Computed values

AlCaNi(010) surface (space group Pbcm, no. 57), 7.5 Å slab by GGA-PBEsol → γ_surf 1.47 J/m2
Ni2SnZr(10-10) surface (space group P6_3/mmc, no. 194), 3.7 Å slab by r²SCAN+rVV10 (remark: doubtful: it includes the strain energy of another functional's geometry) → γ_surf 2.48 J/m2
Hf2N (space group P-3m1), (10-10) surface, 13.9 Å film by MACE-MPA-0 (machine-learned potential) → γ_surf 2.02 J/m2
GeNTi2(10-12) surface (space group P6_3/mmc, no. 194) by r²SCAN → γ_surf 1.84 J/m2
Cu3GeTe4(111) surface (space group I-42m, no. 121) by r²SCAN+rVV10 → γ_surf 0.60 J/m2
CoRhIn2 (space group Fm-3m), (211) surface by r²SCAN → γ_surf 1.41 J/m2
GeRhTi(11-20) surface (space group P6_3/mmc, no. 194), 8.6 Å slab by vdW-DF3-opt1 (remark: doubtful: it includes the strain energy of another functional's geometry) → γ_surf 1.97 J/m2
Al4B14Ni3Tc7V7(001) surface (space group Amm2, no. 38), spin-restricted by GGA-PBEsol → γ_surf 2.41 J/m2
FeGe2Mn3(010) surface (space group Amm2, no. 38) by r²SCAN → γ_surf 1.21 J/m2
BeGe2N4Zn(211) surface (space group I-4, no. 82) by r²SCAN (remark: may be polar) → γ_surf 2.36 J/m2
Cr7Nb6(01-12) surface (space group R-3m, no. 166), spin-restricted by GGA-PBEsol → γ_surf 3.16 J/m2
MnPd3Zn12(114) surface (space group P4/mmm, no. 123) by GGA-PBEsol → γ_surf 1.16 J/m2
CuPt3(11-20) surface (space group R-3m, no. 166), 5.4 Å slab by r²SCAN → γ_surf 2.18 J/m2
Ni4Rh(110) surface (space group I4/mmm, no. 139), 7.2 Å slab by optPBE-vdW (remark: doubtful: it includes the strain energy of another functional's geometry) → γ_surf 2.20 J/m2
B4C4Ta7(001) surface (space group Immm, no. 71) by r²SCAN → γ_surf 1.67 J/m2
Tc2WZr(331) surface (space group Fm-3m, no. 225) by r²SCAN → γ_surf 2.96 J/m2
InMgSc(11-21) surface (space group P-62m, no. 189) by r²SCAN → γ_surf 1.07 J/m2
O6Re2Tc(2-1-12) surface (space group P-31m, no. 162) by r²SCAN → γ_surf 1.91 J/m2
Be5Sb2Te4(160) surface (space group C222_1, no. 20) by r²SCAN+rVV10 → γ_surf 0.61 J/m2
CGeTaTi(10-10) surface (space group P6_3mc, no. 186), terminated by Ge (out of TiTaGe) over TiTa (out of TiTaGe) and 2 C by r²SCAN → γ_surf 1.79 J/m2
Ga2GeMgN4(010) surface (space group Pmn2_1, no. 31) by r²SCAN → γ_surf 1.82 J/m2
CaGa15Sb15Te(10-11) surface (space group R3m, no. 160) by r²SCAN+rVV10 → γ_surf 0.62 J/m2
AlGa3N4(11-20) surface (space group R3m, no. 160), 6.3 Å slab by r²SCAN → γ_surf 2.11 J/m2
RhGa6 (space group Ccce), (111) surface by r²SCAN → γ_surf 0.69 J/m2